compound; space group; case; theory; remark; result
antiperovskite OSnSr3; Pm-3m; La substitutional on Sr (La(Sr)); DFT-HSE06; -; "(+1/0) thermodynamic transition level above the valence band edge 0.16 eV; (+1/0) thermodynamic transition level below the conduction band edge 0.00 eV"
CaPdP2O7; Imma; Cl on O's site, site 16j at 0.22 0.14 0.44; DFT-HSE06; -; "(+1/0) thermodynamic transition level above the valence band edge 0.96 eV; (+1/0) thermodynamic transition level below the conduction band edge 1.42 eV"
Al4O8Ti; C2/m; Al-on-Ti antisite defect (Al(Ti)); DFT-HSE06; further charges may be stable; "(+1/0) thermodynamic transition level above the valence band edge 0.50 eV; (+1/0) thermodynamic transition level below the conduction band edge 3.68 eV; (0/-1) thermodynamic transition level above the valence band edge 1.04 eV; (0/-1) thermodynamic transition level below the conduction band edge 3.14 eV"
ordered Cd0.5Zn0.5Te; Cm; vacant Te site (Va(Te)), site 2a at 0.31 0 0.32; DFT-HSE06; further charges may be stable; "(+2/0) thermodynamic transition level above the valence band edge 0.92 eV; (+2/0) thermodynamic transition level below the conduction band edge 0.92 eV"
SrIn2S4; Fddd; N on S's site, site 32h at 0.01 0.0 0.16; r2SCAN+rVV10 with HSE06 band edges; -; "(+2/0) thermodynamic transition level above the valence band edge 0.46 eV; (+2/0) thermodynamic transition level below the conduction band edge 2.76 eV; (0/-1) thermodynamic transition level above the valence band edge 1.18 eV; (0/-1) thermodynamic transition level below the conduction band edge 2.03 eV"
Al4BaO7; Pnma; native Ba interstitial (Ba(i)); DFT-HSE06; further charges may be stable; "(+2/+1) thermodynamic transition level above the valence band edge 5.14 eV; (+2/+1) thermodynamic transition level below the conduction band edge 0.89 eV"
ordered Mg0.5Hg0.25Zn0.25Se; I-42m; Al substitutional on Zn (Al(Zn)); DFT-HSE06; -; "(+1/0) thermodynamic transition level above the valence band edge 2.11 eV; (+1/0) thermodynamic transition level below the conduction band edge 0.02 eV"
ordered BeSn0.5Si0.5As2; I-4; Al substitutional on Sn (Al(Sn)); r2SCAN with HSE06 band edges; -; "(0/-1) thermodynamic transition level above the valence band edge 0.03 eV; (0/-1) thermodynamic transition level below the conduction band edge 1.28 eV"
GaLa2N3; C2/c; N-on-Ga antisite defect (N(Ga)); r2SCAN with HSE06 band edges; -; "(+2/0) thermodynamic transition level above the valence band edge 1.26 eV; (+2/0) thermodynamic transition level below the conduction band edge 1.37 eV"
In2Li2Se6Si; Cc; In-on-Si antisite defect (In(Si)); r2SCAN+rVV10 with HSE06 band edges; -; "(+1/0) thermodynamic transition level above the valence band edge 0.56 eV; (+1/0) thermodynamic transition level below the conduction band edge 1.89 eV; (0/-1) thermodynamic transition level above the valence band edge 0.65 eV; (0/-1) thermodynamic transition level below the conduction band edge 1.81 eV"
iridium(IV) sulfide (IrS2); Pnma; Br substitutional on S (Br(S)), site 4c at 0.49 0.25 0.72; DFT-HSE06; further charges may be stable; "(+1/0) thermodynamic transition level above the valence band edge 1.08 eV; (+1/0) thermodynamic transition level below the conduction band edge 0.06 eV"
N6Sc5Y; C2/m; H interstitial (H(i)); r2SCAN with HSE06 band edges; -; "(+1/0) thermodynamic transition level above the valence band edge 0.95 eV; (+1/0) thermodynamic transition level below the conduction band edge 0.00 eV"
CaCuN; P42/mmc; vacant Ca site (Va(Ca)); r2SCAN with HSE06 band edges; further charges may be stable; "(-1/-2) thermodynamic transition level above the valence band edge 0.15 eV; (-1/-2) thermodynamic transition level below the conduction band edge 1.23 eV"
ordered CdTe0.875Se0.125; F-43m; vacant Cd site (Va(Cd)), site 16e at 0.62 0.62 0.62; r2SCAN+rVV10 with HSE06 band edges; -; "(+2/0) thermodynamic transition level above the valence band edge 0.12 eV; (+2/0) thermodynamic transition level below the conduction band edge 1.28 eV; (0/-1) thermodynamic transition level above the valence band edge 0.29 eV; (0/-1) thermodynamic transition level below the conduction band edge 1.10 eV; (-1/-2) thermodynamic transition level above the valence band edge 0.38 eV; (-1/-2) thermodynamic transition level below the conduction band edge 1.01 eV"
yttrium(III) selenide; Fddd, #70; yttrium-site manganese, site 16g at 0.12 0.12 0.04; DFT-HSE06; -; "(+1/0) thermodynamic transition level above the valence band edge 0.20 eV; (+1/0) thermodynamic transition level below the conduction band edge 1.87 eV; (0/-1) thermodynamic transition level above the valence band edge 0.67 eV; (0/-1) thermodynamic transition level below the conduction band edge 1.41 eV"
ZnGaAlO4; Imma; O vacancy, site 8i at 0.23 0.25 0.02; r2SCAN with HSE06 band edges; further charges may be stable; "(+2/+1) thermodynamic transition level above the valence band edge 2.90 eV; (+2/+1) thermodynamic transition level below the conduction band edge 2.20 eV; (+1/0) thermodynamic transition level above the valence band edge 2.93 eV; (+1/0) thermodynamic transition level below the conduction band edge 2.17 eV"
orthorhombic silicon phosphide; -; O substitutional on P (O(P)), site 4a at 0 0.11 0.35; DFT-HSE06; -; "(+1/0) thermodynamic transition level above the valence band edge 0.79 eV; (+1/0) thermodynamic transition level below the conduction band edge 1.08 eV; (0/-1) thermodynamic transition level above the valence band edge 0.84 eV; (0/-1) thermodynamic transition level below the conduction band edge 1.04 eV"
ZnBeSi2N4; I-4; Li on Zn's site; DD-RSH-CAM; further charges may be stable; "(0/-1) thermodynamic transition level above the valence band edge 1.40 eV; (0/-1) thermodynamic transition level below the conduction band edge 4.20 eV"
HfZrO4; Pc; vacancy of O next to interstitial H, an ordered alloy; DFT-r2SCAN; -; "(-1/-2) thermodynamic transition level above the valence band edge 4.29 eV; (-2/-3) thermodynamic transition level above the valence band edge 4.62 eV"
Li2HfF6; P-31m; interstitial Li; r2SCAN with HSE06 band edges; -; "(+1/0) thermodynamic transition level above the valence band edge 9.02 eV; (+1/0) thermodynamic transition level below the conduction band edge 0.89 eV"
Zr2Pt2GaSb; I-42d; N on Sb's site; r2SCAN with HSE06 band edges; -; "(0/-1) thermodynamic transition level above the valence band edge 0.78 eV; (0/-1) thermodynamic transition level below the conduction band edge 0.62 eV; (-1/-2) thermodynamic transition level above the valence band edge 1.09 eV; (-1/-2) thermodynamic transition level below the conduction band edge 0.31 eV; (-2/-3) thermodynamic transition level above the valence band edge 1.17 eV; (-2/-3) thermodynamic transition level below the conduction band edge 0.23 eV"
triclinic magnesium pyrovanadate; -; Mg-on-vanadium antisite defect (Mg(V)), site 2i at 0.36 0.29 0.86; r2SCAN with HSE06 band edges; -; "(-2/-3) thermodynamic transition level above the valence band edge 3.33 eV; (-2/-3) thermodynamic transition level below the conduction band edge 0.99 eV"
AuS2Y; R-3m; P substitutional on S (P(S)); r2SCAN+rVV10 with HSE06 band edges; -; "(0/-1) thermodynamic transition level above the valence band edge 0.96 eV; (0/-1) thermodynamic transition level below the conduction band edge 1.80 eV"
Cu2ZnSiSe2S2; C2; F on Se's site; r2SCAN with HSE06 band edges; -; "(+1/-1) thermodynamic transition level above the valence band edge 1.63 eV; (+1/-1) thermodynamic transition level below the conduction band edge 0.43 eV"